{"compound": "Pt3Se2", "space_group": "Cmmm, orthorhombic", "method": "r2SCAN+rVV10", "computed band gap [eV]": 0.00}
{"compound": "ZnCaSrAs2(010) slab", "space_group": "Cmc21, orthorhombic", "system": "outermost layer Sr, subsurface As, from the bulk band edges", "method": "r2SCAN+rVV10", "surface electron affinity [eV]": 1.77}
{"compound": "Sn2Cu6Ca", "space_group": "P4/mmm, tetragonal", "method": "r2SCAN meta-GGA", "resistivity times mean free path along worst axis [×10⁻¹⁶ Ω m²]": 16.1}
{"compound": "AlRuTi4C2", "space_group": "P-6m2, hexagonal", "method": "r2SCAN meta-GGA", "volume [Å³ per atom]": 13.2}